Computed values

H1 I3 O9 Sr1 in P21/c by vdW-DF3-opt2 => unit-cell volume 811.4 Å³, number of atoms in the cell 56
MnPdAu2 intermetallic in P4/mmm by r2SCAN => volume of the conventional unit cell 65.44 Å³, number of formula units Z 1
Co1 Li1 O9 P3 in P212121 by r2SCAN+U => unit cell volume 617.7 Å³, number of atoms in the cell 56, volume per atom 11.03 Å³
CuAu-ordered AlGaAs2 in P-4m2 by MACE-MPA-0 (machine-learned potential) => unit cell volume 94.22 Å³, number of atoms in the cell 4
Hf3Co2CuAu2 intermetallic in Ama2 by r2SCAN => unit cell volume (Z = 4) 520.9 Å³, volume per atom 16.28 Å³
B11 TiAg in P4/nmm by optB88-vdW => unit cell volume (Z = 2) 69.04 Å³
LaRuZn4 in F-43m by PET-OMAD-S (machine-learned potential) => conventional cell volume 388.8 Å³, number of formula units Z 4, volume per atom 16.20 Å³
C6FI2N3O6 in C2 by HSE06+D3 => unit cell volume 615.2 Å³, number of atoms in the cell 36, volume per atom 17.09 Å³
WCu6Al5 in Cmmm by HSE06 => unit cell volume 323.2 Å³, number of atoms in the cell 24
Hg1 Pb5 S4 Se2 in P-6m2 by r2SCAN => volume of the unit cell 390.6 Å³, number of atoms in the cell 12
RhAl5 intermetallic in Amm2 by MACE-MPA-0 (machine-learned potential) => cell volume 180.6 Å³, number of formula units Z 2, volume per atom 15.05 Å³
Co3GeSi2 in Cmmm by PET-OMat-S (machine-learned potential) => unit cell volume (12 atoms) 136.6 Å³, volume per atom 11.38 Å³
RuCu2Al6 intermetallic in P-3m1 by PET-OMat-S (machine-learned potential) => cell volume V 147.7 Å³, number of atoms in the cell 9
orthorhombic CuTe by SCAN => unit cell volume 92.76 Å³, number of atoms in the cell 4
Bi1 F1 Te1 in P63mc by PET-MAD-S 1.6 (machine-learned potential) => unit-cell volume 168.4 Å³, number of atoms in the cell 6
filled skutterudite CaRu4As12 by r2SCAN => cell volume 620.8 Å³, number of formula units Z 2